First-principles data

Compound	Space group	System	experiment	Method	Remark	Result
Ba$_{2}$CuF$_{14}$MgNi$_{2}$	P$\bar{1}$, no. 2	-	-	HSE	-	largest magnitude of the magnetisation integrated over one Ni-centred atomic sphere 1.72 Bohr magnetons; largest magnitude of the magnetisation integrated over one Cu-centred atomic sphere 1.28 Bohr magnetons; largest magnitude of the magnetisation integrated over one F-centred atomic sphere 0.12 Bohr magnetons
CoGeTe3	R-3	-	-	r2SCAN and r2SCAN+rVV10	-	electronic part of the relative permittivity (ε$_{el}$) 17.6; ε$_{ion}$ 0.79; refr. index 4.20; optical anisotropy Δn 1.319; optical reflectivity at photon energies below E$_{g}$ 0.379; electronic polarizability 26.0 Å³ per formula unit
Ca$_{8}$Mn$_{5}$O$_{24}$Ti$_{3}$	P4/mmm, no. 123	-	-	r2SCAN+U shifted to the HSE06 gap	-	n$_{o}$(589 nm) 2.60; RI at 589 nm (along c) 2.54
AuMnTi$_{2}$	P4/mmm, no. 123	-	-	r²SCAN	-	imaginary part of the interband dielectric function at 0.5 eV 69; imaginary part of the interband dielectric function at 0.75 eV 46; imaginary part of the interband dielectric function at 1 eV 43; imaginary part of the interband dielectric function at 1.25 eV 33; imaginary part of the interband dielectric function at 1.5 eV 25; imaginary part of the interband dielectric function at 2 eV 15
Hf2BC	Cmcm	-	-	r²SCAN	-	C44 148 GPa; C55 209 GPa; C66 164 GPa
YPt2Sn	Cmcm	-	-	r²SCAN	-	absorption cross section per particle volume (C$_{abs}$/V) for a small sphere immersed in water, 400 to 700 nm 16 μm²/μm³; absorption cross section per particle volume (C$_{abs}$/V) for a small sphere immersed in water, 700 to 1350 nm 5.8 μm²/μm³
Au$_{4}$Mg$_{5}$Sn	P4/mmm, no. 123	-	-	r²SCAN	-	reflectivity (450 nm) 81 %; reflectivity (550 nm) 85 %; reflectivity (633 nm) 86 %; reflectivity (650 nm) 87 %
GeNiS	Pca2$_{1}$, no. 29	-	-	r²SCAN	-	net magnetization 0.00 Bohr magnetons per atom
MnRuRhGa	R3m	at 12 GPa	-	r²SCAN	-	net magnetization 0.00 Bohr magnetons per atom
calcite-type BCrO$_{3}$	-	-	-	r2SCAN+U	-	avg. spin mag. moment per Cr (own + induced) 3 Bohr magnetons
Ni9CuSb2	P4/mmm	-	-	r²SCAN	-	volume per atom 12.0 Å^3/atom
YTiAu2Ge2	P3m1	-	-	r²SCAN	-	net magnetization 0.20 Bohr magnetons per atom
Mn2Au6In	C2/m	-	-	r²SCAN	-	volume per atom 17.6 Å^3/atom
Bi$_{2}$Sn$_{2}$Te$_{5}$	P$\bar{3}$m1, no. 164	-	-	r2SCAN+rVV10	-	G-modulus 22.3 GPa; tensile modulus 55.0 GPa; Poisson's coefficient ν 0.23; ρ 7.11 g/cm³; modulus of hydrostatic compression 33.2 GPa; A$_{U}$ 1.7
AgBr$_{3}$CsNa	P2$_{1}$/m, no. 11	-	-	r2SCAN+rVV10 shifted to the HSE06 gap	-	refractive index in the long-wavelength limit 1.77; electronic part of the relative permittivity (ε$_{el}$) 3.13; real refractive index (589 nm) 1.81; optical birefringence (λ → ∞) 0.012; birefringence value (Δn) at λ = 589 nm 0.016; ν$_{d}$ 27
CsRhUSe3	Cmcm	-	-	r2SCAN+rVV10	-	D(E$_{F}$) 0.33 per eV per atom
P63/mmc MoTe2(0001) on F-43m InSb(111)A	-	-	-	r2SCAN+rVV10 with HSE06 band edges	-	valence band step from InSb to MoTe$_{2}$ -0.886 eV
As2Te3	C2/m	-	As2Te3 (monoclinic, C2/m): formation enthalpy = -37.7 kJ/mol, or -0.0781 eV/atom (298.15 K)	rev-vdW-DF2	doubtful: it relaxed to a cell whose proportions differ from the given one's by over 8%	formation enthalpy -0.01 eV atom⁻¹
Ca2CuAuGa	Cm	-	-	r2SCAN+D4+SOC	-	volume per atom 21.3 Å^3/atom
Au$_{2}$Ta$_{3}$	I4/mmm, no. 139	-	-	TM	-	D(E) averaged from about 0.2 eV below to about 0.2 eV above E$_{F}$ 0.594 states/eV per atom
BiO$_{4}$P	P2$_{1}$/m, no. 11	temperature: 300 K	-	r²SCAN	-	median mean free path Λ of thermal energy carriers 19 nm; median group velocity v$_{g}$ of the heat carriers 2.3 km s⁻¹; κ-weighted median phonon relaxation time 7.6 ps
cubic CdSe	F$\bar{4}$3m, no. 216	samarium substituting for cadmium (SmCd)	-	r2SCAN+rVV10 with HSE06 band edges	further charges may be stable; 4f levels left out	trap level E$_{t}$ − E$_{v}$ (+/0) 1.51 eV; trap depth E$_{c}$ − E$_{t}$ (+/0) 0.01 eV
Pb3ZrTi2O9	Pmm2	Mn on Zr's site, in the growth that favours it most	-	r2SCAN with HSE06 band edges	further charges may be stable	formation energy with the Fermi level at midgap 0.27 eV
Cd$_{3}$GeI$_{8}$	R$\bar{3}$m, no. 166	-	-	r2SCAN+rVV10	-	lowest zone-centre optic mode frequency (negative when imaginary) 38.22 cm^-1